First-principles data

compound	space group	method	result
K₄Al₂Nb₁₁O₂₀F	I4/mmm, tetragonal	r2SCAN	hull distance 0.0 meV atom⁻¹; cohesive energy of the solid 6.34 eV/atom; density 5.32 g/cm^3
Ca₄H₅F₃	P4̄3m, cubic	LDA	electron effective mass m* 1.39 m_e
Cr3Co6NiH10	C2/m	r2SCAN	V/N 6.9 Å³ per atom
KPbLaBr₆	P3̄1c, trigonal	r2SCAN+rVV10	basal-plane hole effective mass 9.1 m_e; hole effective mass along the c axis 9.1 m_e